Calculated properties

r²SCAN with HSE06 band edges gives sulfur-site fluorine in ScAgBaS3 (Pnma, orthorhombic) (direct coordinates 0.41 0.25 0.07, Wyckoff symbol 4c) a (1+/0) donor level above the valence band of 1.84 eV and a (1+/0) donor level below the conduction band of 0.04 eV.

r²SCAN+rVV10 gives CsKLiI3 (Cmcm) an effective mass of holes in the a direction of 1.3 m0, a mh* (∥ b) of 3.2 m0 and an effective hole mass along the crystallographic c axis of 20 m0.